DFT results

CaCu2O3 (Pmmn), at 600 K; r2SCAN; median speed (heat carriers along the worst direction) 1.6 km/s; median lifetime (heat carriers along the worst direction) 4.8 ps
MgGa<sub>2</sub>Te<sub>4</sub> (P-42m), T = 300 K; r2SCAN+rVV10; median speed (heat carriers along the worst direction) 1.2 km/s; median lifetime (heat carriers along the worst direction) 44 ps
CuAsS<sub>2</sub> (Pnma), T = 300 K; r2SCAN+rVV10; median speed (heat carriers along the worst direction) 1.6 km/s; median lifetime (heat carriers along the worst direction) 26 ps
SrGe<sub>4</sub>O<sub>9</sub> (P321), T = 300 K; r2SCAN; median speed (heat carriers along the worst direction) 1.2 km/s; median lifetime (heat carriers along the worst direction) 3.5 ps
NiMn4O8 (C2/m), at 600 K; r2SCAN+U; median speed (heat carriers along the worst direction) 2.4 km/s; median lifetime (heat carriers along the worst direction) 7.6 ps
KYbSiS<sub>4</sub> (P2<sub>1</sub>), T = 600 K; r2SCAN; median speed (heat carriers along the worst direction) 1.4 km/s; median lifetime (heat carriers along the worst direction) 8.5 ps
copper(II) tantalate (CuTa<sub>2</sub>O<sub>6</sub>) (P-1), T = 600 K; r2SCAN; median speed (heat carriers along the best direction) 2.1 km/s; median lifetime (heat carriers along the best direction) 5.8 ps
AgCuAl<sub>2</sub>S<sub>4</sub> (I-42m), T = 300 K; r2SCAN; median speed (heat carriers along the best direction) 2.3 km/s; median lifetime (heat carriers along the best direction) 4.2 ps